Computed values

Q: What does RPBE give for the (100) face of Pd₈InSb₂ (C2/m)?
A: The adsorption energy of OH by RPBE is 0.64 eV, the adsorption energy of OOH by RPBE is 3.98 eV and the adsorption energy of OH less that of OOH by RPBE is -3.335 eV.